Computed values

According to PET-OMat-S (machine-learned potential), Au<sub>3</sub>Sn<sub>6</sub>BiSb<sub>2</sub> (space group No. 12) (+1.5% uniaxial strain along [001]) (remark: without LO-TO splitting) has a highest optical phonon frequency at Γ of 119 cm^-1.
According to r2SCAN meta-GGA, Y<sub>5</sub>Zr<sub>4</sub>Co<sub>4</sub> (space group No. 87) has an Y 4d PDOS at E<sub>F</sub> (states/eV/Y atom) of 0.50, a Zr 4d PDOS at E<sub>F</sub> (states/eV/Zr atom) of 0.81 and a Co 3d PDOS at E<sub>F</sub> (states/eV/Co atom) of 0.31.
According to r2SCAN+rVV10, C<sub>2</sub>H<sub>5</sub>O<sub>6</sub>P (space group No. 14) has a VB1–VB2 splitting of 0.00 eV.
According to GGA-PBEsol, Mg<sub>2</sub>HgZnS<sub>4</sub> (space group No. 121) has a ΔE<sub>f</sub> of -0.95 eV atom⁻¹.
According to GGA-PBEsol, YPt<sub>2</sub>Al (space group No. 194) has a lowest q = 0 optical phonon frequency ν<sub>opt</sub> (minus sign if imaginary) of 66.93 cm^-1.
According to r2SCAN + SOC, VMn<sub>2</sub>Co<sub>5</sub> (space group No. 139) has a V orbital moment for magnetization along the a axis of -0.012 Bohr magnetons.
At the r2SCAN meta-GGA level, InAlO2 (space group Pna21) shows a lowest q = 0 optical phonon frequency ν<sub>opt</sub> (minus sign if imaginary) of 24.96 cm^-1.
At the r2SCAN+rVV10 level, hexagonal VB<sub>2</sub>(10-11) on top of tetragonal CuAlS<sub>2</sub>(101) shows a shortest interfacial contact distance of 1.91 Å and an interface dipole Δ of 0.0116 eV.
At the HSE06 hybrid DFT level, a boron–vacancy defect pair (B<sub>C</sub>–Va<sub>Si</sub>) in 3C-silicon carbide (space group No. 216) (remark: B_C–v_Si(-1) can rearrange into a lower defect; v_Si can rearrange into a lower defect) shows an E<sub>b</sub> ((B<sub>C</sub>-Va<sub>Si</sub>)′ formed from B<sub>C</sub>′ + Va<sub>Si</sub><sup>×</sup>, positive means attraction) of 1.43 eV.
According to r2SCAN meta-GGA, YbPt<sub>3</sub> (space group No. 221) has a mean atoms-in-molecules (AIM) charge on Yb of 1.59 e and a mean atoms-in-molecules (AIM) charge on Pt of -0.53 e.
According to SevenNet-0 (machine-learned potential), LiTiPb<sub>2</sub>O<sub>6</sub> (space group No. 87) has a ΔE<sub>f</sub> of -1.58 eV atom⁻¹.
At the r2SCAN+rVV10 level, In<sub>2</sub>GaAs<sub>3</sub>(1 0 0) surface (space group No. 119) (In<sub>2</sub>GaAs<sub>3</sub> termination above In<sub>2</sub>GaAs<sub>3</sub>) shows a surface formation energy of 0.72 J/m2.